First-principles data

C12H14N2O2Te4 (P21/c, #14) was studied in r2SCAN+D3(BJ) (remark: doubtful), where its directionally averaged hole effective mass (harmonic mean) equals 4.333 m_0.